| compound | space group | system | experimental value | functional | remark | result |
|---|---|---|---|---|---|---|
| TaNb4W3 | Pmna | - | - | r²SCAN | - | reflectivity (450 nm) 54 %; reflectivity (550 nm) 56 %; reflectivity (633 nm) 57 %; reflectivity (650 nm) 58 % |
| CoNi$_4$Pt$_3$ | C2/m | - | - | r²SCAN | - | EFG V$_{zz}$ (Co) 4.10 ×10²¹ V/m²; absolute value of the nuclear quadrupole coupling constant of cobalt 41.6 MHz; highest-frequency Co NQR line 8.85 MHz |
| aluminium monosulfide | P2/m | - | - | HSE06 | - | theoretical VBM–CBM gap 2.6 eV |
| BaSbF | P2$_1$/m | - | - | r2SCAN+rVV10 | - | mean interband ε″ (800–2500 nm) 15 |
| aluminium arsenide | - | silicon diffusing interstitially, 2+ charge state | - | HSE06 | At the highest saddle the closed shell isn't the lowest electronic state | migration energy barrier for 3D percolation 1.50 eV |
| ScHfPd4 | C2/m | - | - | r²SCAN | - | absolute value of the nuclear quadrupole coupling constant of hafnium 497 MHz; highest-frequency Hf NQR line 106 MHz |
| La$_2$ZnHfO$_6$ | R-3 | - | - | r2SCAN shifted to the HSE06 gap | - | direct-transition absorption onset at α = 1 × 10⁴ cm⁻¹ 6.03 eV; theoretical absorption threshold measured from the band-gap energy 0.06 eV; direct-transition absorption onset at α = 10 × 10⁴ cm⁻¹ 6.42 eV; optical absorption coefficient for vertical transitions at a wavelength of 589 nm 0.00 per μm; limiting efficiency of a 0.5-micrometre-thick solar cell based on the direct absorption spectrum 0.0 % |
| GGG | Ia-3d | - | bulk modulus = 171 GPa (garnet) | r²SCAN | - | K$_0$ 173 GPa |